crystal; space group; theory; result; lab value
CaTiO₃; P6₃/mmc, no. 194; r2SCAN; "crystallographic density Dx 3.77 g/cm³; decomposition energy (negative if stable) 204 meV per atom; crystal binding energy relative to isolated atoms 6.30 eV/atom"; CaTiO3 (perovskite, Pnma): density = 3.98 g/cm³
Np2Rh2In; P4/mbm; r2SCAN; atomic volume 21.4 Å^3/atom; -